DFT results

At the r2SCAN level, tetragonal Zr2Rh5GaB2 (space group P4/mbm, no. 127) shows an ε2 at 0.5 eV excluding the intraband (Drude) term of 29, an ε2 at 0.75 eV excluding the intraband (Drude) term of 27, an ε2 at 1 eV excluding the intraband (Drude) term of 22, an ε2 at 1.25 eV excluding the intraband (Drude) term of 22, an ε2 at 1.5 eV excluding the intraband (Drude) term of 27 and an ε2 at 2 eV excluding the intraband (Drude) term of 22.
According to r2SCAN, tetragonal La2MgRh4Sb3 (space group P-4m2, no. 115) has an ε2 at 0.5 eV excluding the intraband (Drude) term of 58, an ε2 at 0.75 eV excluding the intraband (Drude) term of 43, an ε2 at 1 eV excluding the intraband (Drude) term of 28, an ε2 at 1.25 eV excluding the intraband (Drude) term of 22, an ε2 at 1.5 eV excluding the intraband (Drude) term of 15 and an ε2 at 2 eV excluding the intraband (Drude) term of 15.
At the r2SCAN level, La2Ni3Si (space group P63/mmc) shows an ε2 at 0.5 eV excluding the intraband (Drude) term of 66, an ε2 at 0.75 eV excluding the intraband (Drude) term of 62, an ε2 at 1 eV excluding the intraband (Drude) term of 38, an ε2 at 1.25 eV excluding the intraband (Drude) term of 29, an ε2 at 1.5 eV excluding the intraband (Drude) term of 30 and an ε2 at 2 eV excluding the intraband (Drude) term of 28.
According to r2SCAN, Pd3Al7 (space group Im-3m) has an ε2 at 3 eV excluding the intraband (Drude) term of 20 and an ε2 at 5 eV excluding the intraband (Drude) term of 5.6.
At the r2SCAN level, hexagonal Ti5AuSb3 (space group P63/mcm, no. 193) shows an ε2 at 0.5 eV excluding the intraband (Drude) term of 77, an ε2 at 0.75 eV excluding the intraband (Drude) term of 48, an ε2 at 1 eV excluding the intraband (Drude) term of 39, an ε2 at 1.25 eV excluding the intraband (Drude) term of 27, an ε2 at 1.5 eV excluding the intraband (Drude) term of 24 and an ε2 at 2 eV excluding the intraband (Drude) term of 14.
According to r2SCAN, orthorhombic Sc11Ni4Al9 (space group Cmmm, no. 65) has an ε2 at 3 eV excluding the intraband (Drude) term of 14 and an ε2 at 5 eV excluding the intraband (Drude) term of 7.4.
At the r2SCAN level, monoclinic Zn2Al5 (space group C2/c, no. 15) shows an ε2 at 3 eV excluding the intraband (Drude) term of 7.1 and an ε2 at 5 eV excluding the intraband (Drude) term of 1.3.
At the r2SCAN level, orthorhombic Hf2AgZn3 (space group Fmmm, no. 69) shows an ε2 at 3 eV excluding the intraband (Drude) term of 11 and an ε2 at 5 eV excluding the intraband (Drude) term of 10.
At the r2SCAN level, orthorhombic Pd8AuSi2 (space group Immm, no. 71) shows an ε2 at 0.5 eV excluding the intraband (Drude) term of 92, an ε2 at 0.75 eV excluding the intraband (Drude) term of 51, an ε2 at 1 eV excluding the intraband (Drude) term of 43, an ε2 at 1.25 eV excluding the intraband (Drude) term of 33, an ε2 at 1.5 eV excluding the intraband (Drude) term of 29 and an ε2 at 2 eV excluding the intraband (Drude) term of 19.
At the r2SCAN level, monoclinic SrMg2Si2 (space group P21/m, no. 11) shows an ε2 at 3 eV excluding the intraband (Drude) term of 24 and an ε2 at 5 eV excluding the intraband (Drude) term of 5.7.
At the r²SCAN+rVV10 level, tetragonal Ba4LaS5 (space group I4/m, no. 87) shows an ε2 at 3 eV excluding the intraband (Drude) term of 0.06 and an ε2 at 5 eV excluding the intraband (Drude) term of 4.3.
According to r2SCAN, orthorhombic Pt2RhS4 (space group Imma, no. 74) has an ε2 at 3 eV excluding the intraband (Drude) term of 10 and an ε2 at 5 eV excluding the intraband (Drude) term of 5.9.